Calculated properties

BaAu2O4 (Cmmm, #65) by r2SCAN, of the electrons alone, at long wavelengths => refractive index 2.100, birefringence 0.672
FeRuP4 (P21/c, #14) by r2SCAN, of the electrons alone => refractive index 4.322, birefringence 0.428